Calculated properties

According to r2SCAN+rVV10 shifted to the HSE06 gap, AlBa3As3 (Pnma) has a computed onset above band gap of 0.33 eV, an onset of direct absorption at 10 per μm of 2.27 eV, a direct absorption at 589 nm of 5.6 per μm and an efficiency of an ideal solar cell 0.5 μm thick by direct absorption of 22.4 %.
At the r2SCAN+rVV10 level, SnKSe3 (P-1) shows a mean electron effective mass of 0.51 m_e.